Computed values

Crystal & Space group & Theory & Phonon contribution to the entropy (T = 50 K) [J/(mol K)] & Phonon contribution to the entropy (T = 100 K) [J/(mol K)] & Phonon contribution to the entropy (T = 200 K) [J/(mol K)] & Phonon contribution to the entropy (T = 298 K) [J/(mol K)] & Phonon contribution to the entropy (T = 600 K) [J/(mol K)] & Phonon contribution to the entropy (T = 1000 K) [J/(mol K)] \\
\hline
tetragonal AlGaBiSe$_4$ & P4/nnc & r²SCAN+rVV10 & 40.6 & 103.6 & 196.7 & 260.4 & 378.0 & 466.2 \\
Na2BeB2O5 & C2/c & DFT-r2SCAN & 8 & 36 & 97 & 150 & 277 & 390 \\
monoclinic AuLaO$_3$ & P2$_1$/m & DFT-r2SCAN & 12.5 & 36.5 & 82.0 & 119.0 & 196.0 & 257.5 \\
Na$_{1.5}$Li$_{1.5}$InF$_6$ garnet & - & DFT-r2SCAN & 20 & 71 & 170 & 249 & 407 & 531 \\
trigonal Yb$_3$P$_6$O$_6$N$_8$ & P$\bar{3}$ & DFT-r2SCAN & 58 & 133 & 276 & 400 & 697 & 959 \\
tetragonal NbYO$_4$ & I4$_1$/amd & DFT-r2SCAN & 9.0 & 35.4 & 89.4 & 132.0 & 221.4 & 294.0 \\
triclinic C$_{10}$H$_{14}$B$_2$Cl$_4$MnN$_2$O$_4$ & P$\bar{1}$ & r²SCAN+rVV10 & 56 & 163 & 340 & 481 & 832 & 1180 \\
monoclinic P$_2$S$_7$ & P2$_1$/c & r²SCAN+rVV10 & 35.1 & 87.3 & 177.3 & 246.6 & 387.9 & 498.6 \\